Compound  Space group  Method  Result
C14H18N4O2  P-1  r2SCAN+rVV10  nearest neighbours (C–H) 1.08 Å; nearest neighbours (O–N) 1.23 Å; nearest neighbours (C–N) 1.31 Å
C10H14F6N2O4V2  P-1  r2SCAN+rVV10  nearest neighbours (H–O) 0.99 Å; nearest neighbours (N–H) 1.04 Å; nearest neighbours (H–C) 1.08 Å; nearest neighbours (C–C) 1.38 Å; nearest neighbours (H–F) 1.59 Å; nearest neighbours (V–O) 1.61 Å
Ca2Al2Se5  P-3m1  r2SCAN+rVV10  nearest neighbours (Al–Se) 2.28 Å; nearest neighbours (Ca–Se) 2.85 Å
VPaI6  P-31m  r2SCAN+U+rVV10  nearest neighbours (V–I) 2.88 Å; nearest neighbours (Pa–I) 3.03 Å
Ag3TaTe2Se2  Cmm2  r2SCAN+rVV10  nearest neighbours (Ta–Se) 2.45 Å; nearest neighbours (Ag–Se) 2.61 Å; nearest neighbours (Ag–Te) 2.71 Å
Nb2B  I4/mcm  DFT-r2SCAN  nearest neighbours (B–B) 2.45 Å; nearest neighbours (Nb–B) 2.48 Å
SnGa3Mg3  Cmmm  DFT-r2SCAN  nearest neighbours (Ga–Ga) 2.71 Å; nearest neighbours (Mg–Ga) 2.81 Å; nearest neighbours (Mg–Sn) 2.92 Å
Li3DyY2S6  C2/m  DFT-r2SCAN  nearest neighbours (Dy–S) 2.73 Å; nearest neighbours (Li–S) 2.73 Å; nearest neighbours (Y–S) 2.73 Å
OsAgLiBr6  P-31c  r2SCAN+rVV10  nearest neighbours (Os–Br) 2.49 Å; nearest neighbours (Li–Br) 2.65 Å; nearest neighbours (Ag–Br) 2.83 Å
UFr4S5  I4  r2SCAN+rVV10  nearest neighbours (U–S) 2.50 Å; nearest neighbours (Fr–S) 3.44 Å
Zr4RuRh3  I4/mmm  DFT-r2SCAN  nearest neighbours (Zr–Rh) 2.80 Å; nearest neighbours (Zr–Ru) 2.83 Å
Cs2PoF6  P-3m1  DFT-r2SCAN  nearest neighbours (Po–F) 2.15 Å; nearest neighbours (Cs–F) 3.07 Å
AuLiF2  R-3m  DFT-r2SCAN  nearest neighbours (Li–F) 2.01 Å; nearest neighbours (Au–F) 2.07 Å
BiCa3O6  R-3  DFT-r2SCAN  nearest neighbours (Bi–O) 2.10 Å; nearest neighbours (Ca–O) 2.30 Å
AgCoTi4  P4/mmm  DFT-r2SCAN  nearest neighbours (Ti–Co) 2.58 Å; nearest neighbours (Ti–Ti) 2.80 Å; nearest neighbours (Ti–Ag) 2.91 Å
K3TcO4  Pmn21  DFT-r2SCAN  nearest neighbours (Tc–O) 1.80 Å; nearest neighbours (K–O) 2.58 Å
BaGeRuO6  P312  DFT-r2SCAN  nearest neighbours (Ge–O) 1.90 Å; nearest neighbours (Ru–O) 1.91 Å; nearest neighbours (Ba–O) 2.70 Å
CrCuBaS3  P21/m  DFT-r2SCAN  nearest neighbours (Cu–S) 2.30 Å; nearest neighbours (Cr–S) 2.40 Å; nearest neighbours (Ba–S) 3.13 Å
NbCrB4  Immm  DFT-r2SCAN  nearest neighbours (B–B) 1.75 Å; nearest neighbours (Nb–B) 2.38 Å; nearest neighbours (Cr–B) 2.39 Å
Ga3Ti2Zr4C3  C2/c  DFT-r2SCAN  nearest neighbours (Ti–C) 2.14 Å; nearest neighbours (Zr–C) 2.28 Å; nearest neighbours (Ga–Ga) 2.74 Å
Al2Mg3  Cmmm  DFT-r2SCAN  nearest neighbours (Al–Al) 2.70 Å; nearest neighbours (Mg–Al) 2.87 Å
Dy2(SO3)2(SO4)·2H2O  C2/c  DFT-r2SCAN  nearest neighbours (H–O) 0.97 Å; nearest neighbours (S–O) 1.47 Å; nearest neighbours (Dy–O) 2.29 Å
In12MgSr2  P4/nbm  DFT-r2SCAN  nearest neighbours (In–In) 2.81 Å; nearest neighbours (Mg–In) 2.92 Å; nearest neighbours (Sr–In) 3.59 Å
CuSO4  P-1  DFT-r2SCAN  nearest neighbours (S–O) 1.48 Å; nearest neighbours (Cu–O) 1.90 Å